ZrCr₂Se₄ [C2/m, No. 12]; r²SCAN; G 36.8 GPa; E 93.7 GPa; lateral contraction ratio ν 0.27; mass per unit volume 5.62 g cm⁻³; bulk modulus under hydrostatic loading 68.3 GPa; elastic anisotropy (universal index) 0.30
CuBiP₂Se₆ [R3̄, No. 148]; r²SCAN+rVV10; average electron effective mass 0.23 m_0
Rh₂CoSc₅ [Pbam, No. 55]; r²SCAN; formation energy from the elements -0.59 eV per atom
NpLaLi₂Te₄ [P2/m, No. 10]; r²SCAN+rVV10; energy of cohesion 4.24 eV per atom; mass per unit volume 6.08 g cm⁻³; formation energy with SOC -1.407 eV per atom
RuRh4Al5 [P4/mmm]; r²SCAN; ε″ (interband, 0.5 eV) 45; ε″ (interband, 0.75 eV) 23; ε″ (interband, 1 eV) 21; ε″ (interband, 1.25 eV) 22; ε″ (interband, 1.5 eV) 20; ε″ (interband, 2 eV) 15
TaCu₂SmSr₂O₈ [P4/mmm, No. 123]; HSE (remark: 4f levels left out); calculated lowest direct bandgap 3.18 eV; calculated band-gap energy (incl. SOC) 2.84 eV
CoTa₂P [P2₁/m, No. 11]; r²SCAN; magnetic ordering (Curie) temperature 60 K; magnetic transition temperature (MFA) 81 K; Curie–Weiss temperature 81 K; magnon bandwidth 138 meV
AlFeCe₃S₇ [P6₃, No. 173]; HSE; calculated lowest direct bandgap 2.84 eV